First-principles data

ordered Ge₀.₃₇₅Si₀.₆₂₅ (R3m), -1.6% uniaxial strain along [0001] by HSE12s (remark: without LO-TO splitting) => highest phonon wavenumber at q = 0 (without LO–TO splitting) 512 cm-1